Computed values

HSE06 + SOC run on 6H-SiC in P63mc, holes finished: Seebeck coefficient at 900 K and a carrier concentration of 1e+18 cm⁻³ = 732 μV K⁻¹, Seebeck coefficient at 900 K and a carrier concentration of 1e+19 cm⁻³ = 534 μV K⁻¹, Seebeck coefficient at 900 K and a carrier concentration of 1e+20 cm⁻³ = 337 μV K⁻¹, Seebeck coefficient at 900 K and a carrier concentration of 1e+21 cm⁻³ = 155 μV K⁻¹
MACE-MPA-0 (machine-learned potential) run on Fe₂PtCoNi₅ in No. 8 finished: compression modulus = 206 GPa